Simulation summary

Formula; Symmetry; Method; Unit cell volume [Å³]; Number of atoms in the cell
Ca2VWO6; P21/c; r²SCAN+U; 233.2; 20